non-crystalline germanium-arsenic-selenium-sulfur (8 at.% Ge, 5 at.% As, 71 at.% Se and 16 at.% S) was studied in r²SCAN with HSE06's shift (remark: a learned potential made the glass), where its refractive index at 1550 nm equals 2.512.

Within r²SCAN with HSE06's shift, non-crystalline germanium-sulfur (18 at.% Ge and 82 at.% S) (remark: a learned potential made the glass) is found to have a refractive index at 1550 nm of 2.055.

non-crystalline germanium-selenium-sulfur (37 at.% Ge, 13 at.% Se and 50 at.% S) was studied in r²SCAN with HSE06's shift (remark: a learned potential made the glass), where its refractive index at 1550 nm equals 2.318.